We ran GGA-PBEsol on ZnGeN2 (P21/c) and found that its cell volume (Z = 4) is 191.9 Å³ and its volume per atom is 11.99 Å³.

We ran HSE06 hybrid DFT on BaZnAsF (P4/nmm) and found that its volume of the conventional unit cell (Z = 2) is 173.1 Å³.

When rutile titanium dioxide (P4_2/mnm, #136) is calculated with GGA-PBEsol, the cell volume is 62.11 Å³ and the number of formula units Z is 2.

We ran r2SCAN meta-GGA on AlCrO3 (R3c) and found that its unit-cell volume (hexagonal axes) is 273.3 Å³ and its number of atoms in the cell is 30.

We ran r2SCAN meta-GGA on Ta2NbTe4 (Pm, #6) and found that its cell volume V (14 atoms) is 367.9 Å³.

When ScLaZnIn (F-43m) is calculated with AM05, the cell volume is 386.1 Å³ and the number of formula units Z is 4.

We ran GGA-PBEsol on La3Ag3AuSn4 (Cm, #8) and found that its cell volume V is 535.5 Å³ and its number of formula units Z is 2.

When RaMgPH (P3m1) is calculated with HSE06 hybrid DFT, the unit-cell volume (4 atoms) is 90.29 Å³.

We ran r2SCAN meta-GGA on ZrZnAlGe (Pmmm, #47) and found that its unit cell volume is 67.60 Å³ and its number of atoms in the cell is 4.

When MnRh2TeSe3 (R-3m, #166) is calculated with r2SCAN+rVV10, the cell volume V (hexagonal axes) is 903.0 Å³ and the number of atoms in the cell is 42.

We ran r2SCAN meta-GGA on BaYAlTiO6 (Cm, #8) and found that its unit cell volume is 459.2 Å³ and its number of formula units Z is 4.

We ran GGA-PBEsol on KFe2BiAs (I4mm, #107) and found that its cell volume (Z = 2) is 213.3 Å³.

When PtPdSi4 (R-3m, #166) is calculated with GGA-PBE, the cell volume V (hexagonal axes) is 281.0 Å³ and the number of atoms in the cell is 18.

When BaFeSbSe4 (P2_1/c, #14) is calculated with r2SCAN meta-GGA, the volume of the conventional unit cell (28 atoms) is 812.3 Å³.

We ran MACE-MPA-0 (machine-learned potential) on Au (Fm-3m) and found that its cell volume V (4 atoms) is 72.33 Å³.

We ran PET-OMat-S (machine-learned potential) on MnPt5 (C2/m, #12) (remark: not the ground state) and found that its volume of the unit cell (Z = 2) is 183.4 Å³ and its volume per atom is 15.29 Å³.

When Mg2Bi (Fm-3m, #225) is calculated with MACE-MPA-0 (machine-learned potential), the unit cell volume is 364.8 Å³ and the number of formula units Z is 4.

We ran r2SCAN+rVV10 on C4H5CoN9 (P2_1/c, #14) and found that its volume of the conventional unit cell (Z = 4) is 780.5 Å³.

We ran GGA-PBEsol on InBNAs (P3m1, #156) and found that its volume of the unit cell (Z = 1) is 60.17 Å³ and its volume per atom is 15.04 Å³.

When Tl2SnPbI6 (P4/m, #83) is calculated with GGA-PBEsol, the cell volume V (Z = 1) is 431.3 Å³.

When Cu6ZnO8 (Fm-3m, #225) is calculated with GGA-PBEsol, the cell volume is 730.6 Å³ and the number of formula units Z is 4.

When Sr2Pt4AgBi3 (P-4m2, #115) is calculated with N12, the volume of the conventional unit cell is 244.2 Å³ and the number of formula units Z is 1.

When CsZnCdBO3Cl2 (R3, #146) is calculated with DFT-LDA, the unit cell volume (hexagonal axes) is 632.5 Å³ and the number of atoms in the cell is 27.

We ran r2SCAN meta-GGA on Ti6FeCo (I4/mmm, #139) and found that its unit cell volume (16 atoms) is 243.2 Å³.

We ran r2SCAN+D3(BJ)-ATM on Cs3H2F (Fmmm) and found that its unit cell volume is 706.7 Å³ and its number of formula units Z is 4.

We ran PET-OMat-S (machine-learned potential) on MgZnAg4Si2S8 (Amm2, #38) and found that its cell volume is 694.0 Å³ and its number of formula units Z is 2.

When berndtite (tin disulfide) (P-3m1, #164) is calculated with PET-MAD-S 1.6+D3(BJ) (machine-learned potential), the unit cell volume is 68.66 Å³ and the number of atoms in the cell is 3.

We ran MS2 on ZrAuCu2 (Pmm2, #25) and found that its unit cell volume (Z = 1) is 61.23 Å³.

We ran r2SCAN meta-GGA on Nd4TaNb3O16 (P2, #3) and found that its unit cell volume is 320.9 Å³ and its number of atoms in the cell is 24.

We ran GGA-PBEsol on TaCrAl6 (P4/mmm) and found that its unit cell volume is 118.8 Å³, its number of atoms in the cell is 8 and its volume per atom is 14.85 Å³.

When AgPd2AuIn2 (P3m1, #156) is calculated with GGA-PBEsol, the unit cell volume is 102.4 Å³, the number of atoms in the cell is 6 and the volume per atom is 17.06 Å³.

We ran GGA-PBE on MoSb (P-6m2) and found that its cell volume V (Z = 1) is 39.84 Å³ and its volume per atom is 19.92 Å³.